| Crystal | Symmetry | Theory | Result |
|---|---|---|---|
| tetragonal MgNbZn6 | P4/mmm | r²SCAN | unit cell volume 121.9 Å³; number of atoms in the cell 8 |
| tetragonal BeO | P4_2/mnm | HSE | unit cell volume 56.56 Å³; number of formula units Z 4 |
| monoclinic Ti3PtSi4 | Pm | GGA-PBEsol | unit cell volume (Z = 1) 115.8 Å³ |
| monoclinic HfTi3Si4 | Pm | GGA-PBEsol | unit cell volume 120.7 Å³; number of atoms in the cell 8 |
| hexagonal TiNiGa | P-62m | GGA-PBEsol | unit cell volume 120.8 Å³; number of atoms in the cell 9; volume per atom 13.42 Å³ |
| rhombohedral Hf2InN | R3m | LDA | unit cell volume (hexagonal axes, 12 atoms) 192.1 Å³ |
| orthorhombic BeZn2Te3 | Imm2 | GGA-PBEsol | unit cell volume (Z = 2) 309.7 Å³; volume per atom 25.81 Å³ |
| orthorhombic Hg2SSe | Pmmn | GGA-PBEsol | unit cell volume 173.4 Å³; number of formula units Z 2 |
| tetragonal RuNiAl3 | I4mm | GGA-PBE | unit cell volume (Z = 2) 134.2 Å³ |
| MgMoTeO6 | P21212 | r2SCAN+rVV10 | unit cell volume 232.6 Å³; number of formula units Z 2; volume per atom 12.92 Å³ |
| cubic PdO | F-43m | GGA-PBEsol | unit cell volume (8 atoms) 110.1 Å³ |
| InGa2AsSb2 | P3m1 | r²SCAN | unit cell volume (6 atoms) 173.5 Å³ |
| trigonal NbTaN2 | P-3m1 | GGA-PBE | unit cell volume 43.67 Å³; number of formula units Z 1 |
| lacunar spinel GaV4Se8 | F-43m | vdW-DF3-opt2 | unit cell volume 1042 Å³; number of formula units Z 4 |
| Au2CdP8 | P21/c | r²SCAN | unit cell volume 434.3 Å³; number of atoms in the cell 22 |
| cubic Ag2S | Pn-3m | CHGNet 0.3.0 (machine-learned potential) | unit cell volume (6 atoms) 164.1 Å³ |